First-principles data

r²SCAN+rVV10 shifted to the HSE06 gap predicts that Na2PuBr5 (Cmcm) has a n(0) of 1.65, an electronic contribution to the dielectric constant of 2.72, a refractive index at 589 nm of 1.67, a zero-frequency electronic birefringence Δn(0) of 0.039, a birefringence at 589 nm of 0.041 and an Abbe number (ν_d) of 40.